Calculated properties

We ran PET-OMat-S (machine-learned potential) on ZrNi5 [Cmmm, No. 65] and found that its volume of the conventional unit cell (Z = 2) is 147.8 Å³ and its volume per atom is 12.31 Å³.
We ran PET-OMat-S (machine-learned potential) on Y4FeRuNi2 [I4/mmm] and found that its unit cell volume (16 atoms) is 307.7 Å³ and its volume per atom is 19.23 Å³.